[GGA-PBEsol] Bi1 O3 Ti1 (space group No. 221): cell volume (5 atoms) = 60.46 Å³
[HSE] Hf1 Ir1 (space group No. 51): unit cell volume (Z = 2) = 69.95 Å³
[B1WC] Sb2 Sn2 Te5 (space group No. 8): unit cell volume = 576.7 Å³, number of atoms in the cell = 18
[r²SCAN] Mg1 Mn1 Na3 O5 (space group No. 8): cell volume = 218.0 Å³, number of formula units Z = 2
[MACE-MPA-0 (machine-learned potential)] Al2 Au3 Mg4 Pd1 (space group No. 5): cell volume (Z = 2) = 375.7 Å³
[r²SCAN] Cd1 Mg1 O6 Ti2 (space group No. 146): unit cell volume (hexagonal axes) = 326.4 Å³, number of formula units Z = 3
[r²SCAN+rVV10] C15H20N2O3 (space group No. 9): conventional cell volume = 1360 Å³, number of formula units Z = 4
[PET-MAD-S 1.6+D3(BJ) (machine-learned potential)] Ba3 N6 Sr3 Ta2 (space group No. 6): conventional cell volume = 302.6 Å³, number of atoms in the cell = 14
[MACE-MPA-0 (machine-learned potential)] Al3 Ga1 O12 Zn6 (space group No. 8): volume of the conventional unit cell = 487.9 Å³, number of formula units Z = 2
[r²SCAN] Fe1 O2 Rb1 (space group No. 122): volume of the unit cell (16 atoms) = 268.5 Å³
[PET-OMat-S (machine-learned potential)] Ga2 Ni1 Pd1 (space group No. 123): unit cell volume = 55.01 Å³, number of atoms in the cell = 4
[r²SCAN] Cd1 In2 P4 Si1 (space group No. 121): volume of the conventional unit cell (16 atoms) = 375.2 Å³
[GGA-PBEsol] C1 Sc6 (space group No. 162): cell volume = 149.4 Å³, number of atoms in the cell = 7
[r²SCAN] Pd1 Pt1 Zn3 (space group No. 63): cell volume V = 280.2 Å³, number of atoms in the cell = 20
[r²SCAN+rVV10] Rb2NaLiZn2O4 (space group Cm): unit-cell volume (20 atoms) = 294.9 Å³, volume per atom = 14.74 Å³
[r²SCAN+U] Fe1 Li2 O3 (space group No. 14): unit cell volume = 201.4 Å³, number of formula units Z = 4
[MACE-MPA-0 (machine-learned potential)] La1 Sb1 Sn2 (space group No. 123): volume of the conventional unit cell (Z = 1) = 112.0 Å³
[r²SCAN] RbBrF6 (space group R-3m): volume of the conventional unit cell (hexagonal axes) = 395.1 Å³, number of formula units Z = 3, volume per atom = 16.46 Å³
[r²SCAN+D3(BJ)-ATM] Mg1 Sn1 Sr2 (space group No. 225): unit cell volume = 527.1 Å³, number of formula units Z = 4, volume per atom = 32.95 Å³
[r²SCAN] ZrGa2-type TiAl2: unit-cell volume (Z = 4) = 188.6 Å³
[rVV10] Mo4 S2 Se5 Te1 (space group No. 6): conventional cell volume = 255.6 Å³, number of atoms in the cell = 12
[GGA-PBEsol] C1 Ge9 (space group No. 82): volume of the conventional unit cell (20 atoms) = 404.2 Å³
[PBE+D3(BJ)] I1 S1 Sb1 (space group No. 11): cell volume V = 379.9 Å³, number of atoms in the cell = 12
[PET-OMat-S (machine-learned potential)] Al7 As2 P5 (space group No. 160): unit cell volume (hexagonal axes, 42 atoms) = 907.4 Å³, volume per atom = 21.61 Å³
[r²SCAN] LaYO2 (space group R-3m): volume of the unit cell (hexagonal axes, Z = 3) = 251.3 Å³
[GGA-PBE] Al1 Ga1 In4 P6 (space group No. 6): unit-cell volume = 293.3 Å³, number of atoms in the cell = 12
[r²SCAN] Au1 Mg1 Pt1 Zn1 (space group No. 216): unit cell volume (Z = 4) = 248.6 Å³
[HSE] Zr2Sn (space group Cmmm): unit cell volume = 265.2 Å³, number of atoms in the cell = 12, volume per atom = 22.10 Å³
[rev-vdW-DF2] S3 Sb2 (space group No. 12): volume of the conventional unit cell = 493.2 Å³, number of formula units Z = 4, volume per atom = 24.66 Å³
[SevenNet-l3i5 (machine-learned potential)] Zn4SSe3 (space group P4/mmm): conventional cell volume (8 atoms) = 150.2 Å³
[r²SCAN] C1 K2 S3 (space group No. 12): volume of the conventional unit cell = 644.9 Å³, number of formula units Z = 4
[HSE] Hf1 In5 Pt4 (space group No. 12): volume of the conventional unit cell = 403.9 Å³, number of formula units Z = 2